Computed values

| compound | space group | system | theory | result |
|---|---|---|---|---|
| Zn2La6O6Te2Se3 | Imm2, no. 44 | As(Se) defect | r2SCAN, against HSE06's band edges | defect's deepest level, from the nearer band edge 0.75 eV; dopant acceptor level above the valence-band top 0.75 eV |
| Sr2BaO3 | P-3m1, no. 164 | Na(Sr) defect | r2SCAN, against HSE06's band edges | defect's deepest level, from the nearer band edge 0.82 eV; defect's acceptor level, above the valence-band top 0.82 eV |